Computed values

| Crystal | Space group | Theory | Result |
|---|---|---|---|
| Ra3Zr2S7 | I4/mmm, no. 139 | r2SCAN+rVV10 | volume of the unit cell (24 atoms) 659.0 Å³; volume per atom 27.46 Å³ |
| AuCu5Sn6 | P-3m1, no. 164 | DFT (r2SCAN) | unit cell volume 232.0 Å³; number of formula units Z 1 |
| Pt5Al6 | Immm | DFT (r2SCAN) | unit cell volume (Z = 2) 332.1 Å³; volume per atom 15.09 Å³ |
| SmPaO4 | P4/mmm, no. 123 | hybrid DFT (HSE06) | unit cell volume (6 atoms) 78.96 Å³ |
| Pb2Sn2SeS3 | Cmmm | N12 | unit-cell volume 412.4 Å³; number of formula units Z 2 |
| MoPtNi | Imm2 | DFT (PBEsol) | unit-cell volume (Z = 2) 80.85 Å³ |
| Ca2HfZr3Ir4 | C222, no. 21 | r2SCAN+SOC | volume of the conventional unit cell 445.2 Å³; number of formula units Z 2 |
| Ba2ZnAgN | P4/mmm, no. 123 | DFT (PBEsol) | volume of the unit cell 124.3 Å³; number of formula units Z 1 |
| La2Co2I | P63/mmc, no. 194 | DFT (r2SCAN) | cell volume (Z = 2) 265.2 Å³ |
| KFeS2 (potassium dithioferrate) | C2/c, no. 15 | DFT (PBE) | cell volume (16 atoms) 401.4 Å³; volume per atom 25.09 Å³ |
| NpO3F2 | C2/m, no. 12 | r2SCAN+rVV10 | conventional cell volume (24 atoms) 397.0 Å³ |
| Ni2AuAg | Fm-3m, no. 225 | BEEF-vdW | unit cell volume 234.7 Å³; number of formula units Z 4 |
| Cu4NpO5 | I4/m, no. 87 | DFT (PBEsol) | unit cell volume 209.5 Å³; number of formula units Z 2; volume per atom 10.47 Å³ |
| AgAl4InSe8 | P-42m, no. 111 | WC | volume of the conventional unit cell 349.3 Å³; number of formula units Z 1 |
| BiGa2O5 | Pnma, no. 62 | r2SCAN+rVV10 | unit cell volume 736.0 Å³; number of formula units Z 8; volume per atom 11.50 Å³ |
| GaAlBAs3 | Cm, no. 8 | DFT (PBEsol) | volume of the unit cell 232.3 Å³; number of atoms in the cell 12 |